Computed values

Calculations on trigonal Ba3YRu2O9 (P-3m1, No. 164) with DFT-r2SCAN yield a magnetization M of 0.3 μB per atom. With r²SCAN+rVV10, we obtain for monoclinic Sr4PtI4 (C2/m, No. 12) a magnetization M of 0.0 μB per atom. Calculations on monoclinic Ru2O5 (C2/c, No. 15) with r²SCAN+rVV10 yield a magnetization M of 0.0 μB per atom. Calculations on C16H16CuN4O8 (P-1) with r²SCAN+rVV10 yield a magnetization M of 0.0 μB per atom. Calculations on triclinic Zr2Ti3N6 (P-1, No. 2) with DFT-r2SCAN yield a magnetization M of 0.0 μB per atom. Calculations on orthorhombic BaNiO2 (Cmcm, No. 63) with r²SCAN+U yield a magnetization M of 0.0 μB per atom. Calculations on orthorhombic Co2Pd3Fe (Pmm2, No. 25) with AM05 yield a magnetization M of 1.2 μB per atom. With DFT (LDA), we obtain for orthorhombic Fe2Pd3Pt3 (Fmmm, No. 69) (remark: not the ground state) a magnetization M of 1.0 μB per atom. With DFT-r2SCAN, we obtain for tetragonal Re2Fe3Si8 (I41/a, No. 88) a magnetization M of 0.0 μB per atom. With r²SCAN+U+rVV10, we obtain for trigonal YInVCl6 (P-31c, No. 163) a magnetization M of 0.0 μB per atom. With DFT-r2SCAN, we obtain for hexagonal Ti6FeSn2 (P-62m, No. 189) a magnetization M of 0.0 μB per atom. With DFT-r2SCAN, we obtain for CuV3O8 (Cm) a magnetization M of 0.0 μB per atom. Calculations on trigonal KPd2Se3 (P-3m1, No. 164) with r²SCAN+rVV10 yield a magnetization M of 0.0 μB per atom. Calculations on rhombohedral PbFe6(SO4)4(OH)12 (R-3m, No. 166) with r²SCAN+U+rVV10 (remark: the magnetic order is undecided) yield a magnetization M of 0.0 μB per atom. Calculations on trigonal Sc3Zr4Tc16Zn (P3m1, No. 156) with DFT-PBEsol yield a magnetization M of 0.0 μB per atom. Calculations on tetragonal La2MnIr3Sb4 (P-4m2, No. 115) with DFT-r2SCAN yield a magnetization M of 0.4 μB per atom. With DFT-r2SCAN, we obtain for monoclinic HfMoO4 (C2/m, No. 12) a magnetization M of 0.0 μB per atom. With DFT-r2SCAN, we obtain for tetragonal SmAg2Ge2 (I4/mmm, No. 139) (remark: 4f moments left out) a magnetization M of 0.0 μB per atom. With r²SCAN+rVV10, we obtain for monoclinic BiMnSe2Br (C2/m, No. 12) a magnetization M of 0.0 μB per atom. Calculations on trigonal Nb3TeI7 (P3m1, No. 156) with r²SCAN+rVV10 yield a magnetization M of 0.0 μB per atom. With DFT-r2SCAN, we obtain for LaIr2B2 (Fddd) a magnetization M of 0.0 μB per atom. Calculations on rhombohedral Cs2SrZn3F12 (R-3m, No. 166) with DFT-r2SCAN yield a magnetization M of 0.1 μB per atom. With TASK, we obtain for tetragonal AuFeI4 (I-4, No. 82) (remark: not the ground state) a magnetization M of 0.8 μB per atom. Calculations on Ca3C3Te (Cmcm) with r²SCAN+rVV10 yield a magnetization M of 0.0 μB per atom.